formula & symmetry & method & result \\
\hline
GaAl2PAs2 & Cm & GFN1-xTB (tight binding) & volume of the conventional unit cell 265.0 Å³; number of formula units Z 2 \\
cubic PdZn$_{7}$ & Fm$\bar{3}$m & optB86b-vdW & cell volume 454.4 Å³; number of formula units Z 4; volume per atom 14.20 Å³ \\